DFT results

Compound  Symmetry  Theory  Copper interstitial migration energy along the most favorable pathway (HSE06) [eV]
Lu6WO12  R-3  HSE06 (on a learned potential's structures, which DFT didn't relax again where its forces were small, with any size correction from that potential's own relaxations, and in HSE06's lattice)  1.491